Simulation summary

compound & symmetry & system & method & remark & result \\
\hline
Al4SnSe7 & Pc, No. 7 & H interstitial defect & hybrid DFT (HSE06) & - & transition level above valence band (+1/-1) 1.73 eV; transition level below conduction band (+1/-1) 1.48 eV \\
Er2BiN2 & I4/mmm, No. 139 & - & DFT (PBEsol) & - & density 10.25 g/cm³; mean distance to the nearest neighbour 2.458 Å; lattice constant a 4.086 Å; lattice constant c 11.09 Å; mean distance from the N site to its 4 nearest neighbours 2.212 Å \\
CuSnBiTe3 & P21/m, No. 11 & - & hybrid DFT (HSE06) & doubtful: it includes the strain energy of another functional's geometry & formation energy -0.2 eV/atom \\
LaYO4 & P1, No. 1 & +1.5% biaxial strain parallel to (010) & DFT (PBEsol) & - & volume 14 Å³/atom \\
NiCu6 & C2/m, No. 12 & - & DFT (r2SCAN) & doubtful: it includes the strain energy of another functional's geometry & formation energy 0.0 eV/atom \\
Fm-3m Ir2P(111) on P-3m1 ZrSe2(0001) & - & - & r2SCAN+rVV10 & - & shortest distance across 2.47 Å; interface dipole -0.28 eV \\
CaLaAgF6 & P3, No. 143 & - & r2SCAN shifted to the HSE06 gap & - & onset of direct absorption at 1 per μm 6.74 eV; calculated onset above band gap 1.24 eV; onset of direct absorption at 10 per μm 7.06 eV; direct absorption at 589 nm 0.00 per μm; efficiency of an ideal solar cell 0.5 μm thick by direct absorption 0.0 % \\
Ba3Ti4Ta4O21 & C2/c, No. 15 & - & DFT (r2SCAN) & - & elastic constant (C11) 290 GPa; elastic constant (C12) 90.1 GPa; elastic constant (C13) 91.8 GPa; elastic constant (C22) 289 GPa; elastic constant (C23) 96.8 GPa; elastic constant (C33) 237 GPa \\